DFT results

Formula  Space group  System  Method  Result
monoclinic ordered In$_{0.125}$Ga$_{0.875}$N  #8  conduction electrons  HSE06+SOC  maximum power factor per unit relaxation time (PF/τ) at room temperature 1.8 ×10¹⁰ W/(m K² s); maximum power factor per unit relaxation time (PF/τ) at 600 K 4.9 ×10¹⁰ W/(m K² s); maximum power factor per unit relaxation time (PF/τ) at 900 K 8.7 ×10¹⁰ W/(m K² s)
orthorhombic Be$_{26}$Si$_3$P$_{16}$  #21  -  HSE06  computed VBM–CBM gap 0.75 eV
monoclinic Fe$_7$Co$_3$Al$_{10}$  #10  (001) slab  r²SCAN  surface energy 2.33 J m⁻²
hexagonal Nb$_2$AuC  #194  +3% biaxial strain in the (11-20) plane, other dimensions held  MS-B86bl  D(E) averaged from about 0.2 eV below to about 0.2 eV above E$_F$ 0.556 states/eV per atom